Computed values

V4Fe2N (Fd-3m, #227) by DFT (r2SCAN) => energy above the hull (EAH) 55 meV atom⁻¹, cohesive energy (E_coh) 5.16 eV atom⁻¹, electronic DOS g(E_F) 0.59 per eV per atom, bare Sommerfeld coefficient 9.73 mJ/(mol K²), density 6.82 g cm⁻³
NdPd2Ge2 (I4/mmm, #139) by DFT (r2SCAN) => energy above the hull (EAH) 0.0 meV atom⁻¹, electronic DOS g(E_F) 0.48 per eV per atom, bare Sommerfeld coefficient 5.60 mJ/(mol K²), density 8.84 g cm⁻³
CaCu5Si2 (Immm) by DFT (r2SCAN) => energy above the hull (EAH) 62 meV atom⁻¹, cohesive energy (E_coh) 4.07 eV atom⁻¹, electronic DOS g(E_F) 0.36 per eV per atom, bare Sommerfeld coefficient 6.72 mJ/(mol K²), density 5.85 g cm⁻³
ScRhAu (P6_3/mmc, #194) by DFT (r2SCAN) => energy above the hull (EAH) 90 meV atom⁻¹, cohesive energy (E_coh) 5.05 eV atom⁻¹, electronic DOS g(E_F) 0.49 per eV per atom, bare Sommerfeld coefficient 3.48 mJ/(mol K²), density 11.42 g cm⁻³, DFT+SOC formation energy -0.761 eV atom⁻¹